{"compound": "tetragonal AgScC2", "space_group": "P4/nmm", "method": "PW91", "unit cell volume [Å³]": 104.0, "number of formula units Z": 2}
{"compound": "orthorhombic TiGeO4", "space_group": "Cmmm", "method": "r²SCAN", "unit cell volume (12 atoms) [Å³]": 119.1, "volume per atom [Å³]": 9.927}
{"compound": "rhombohedral Sb2Te3", "space_group": "R-3m", "method": "PBE+D3(BJ)", "unit cell volume (hexagonal axes, 15 atoms) [Å³]": 471.8}
{"compound": "orthorhombic Al3RhRu2", "space_group": "Cmmm", "method": "HSE", "unit cell volume (12 atoms) [Å³]": 157.1}